Computed values

r²SCAN+rVV10 predicts that Hf (10-10) [P63/mmc] deposited on Bi2In4S9 (100) [P21/m] has a closest atomic contact across the interface of 2.37 angstrom and an interface dipole of -1.07 eV.
r²SCAN+rVV10 gives NiAl (110) [Pm-3m] deposited on AlTaO4 (010) [Pbcn] a closest atomic contact across the interface of 1.89 angstrom and an interface dipole of 1.07 eV.
r²SCAN+rVV10 predicts that Im-3m Nb(100) on Fd-3m Ca2Ta2O7(100) has a closest atomic contact across the interface of 2.04 angstrom and an interface dipole of 0.51 eV.
r²SCAN+rVV10 gives Pnma Nb2C(100) on R-3 BaSnF6(11-20), fit 2 a closest atomic contact across the interface of 2.02 angstrom and an interface dipole of -0.989 eV.
r²SCAN+rVV10 gives MgAg (100) [Pm-3m] deposited on CdF2 (111) [Fm-3m], coincidence cell 3 a closest atomic contact across the interface of 1.93 angstrom and an interface dipole of -1.07 eV.
r²SCAN+rVV10 gives P-3m1 Ti2O(0001) on P-3m1 Ge2Sb2Te5(0001) a closest atomic contact across the interface of 2.69 angstrom and an interface dipole of 0.64 eV.
r²SCAN+rVV10 gives Fm-3m HfN(100) on Fm-3m CaSe(100) a closest atomic contact across the interface of 3.06 angstrom and an interface dipole of -0.193 eV.
r²SCAN+rVV10 gives Mo2C (010) [Pbcn] deposited on LiAlSi (110) [F-43m] a closest atomic contact across the interface of 1.95 angstrom and an interface dipole of 0.78 eV.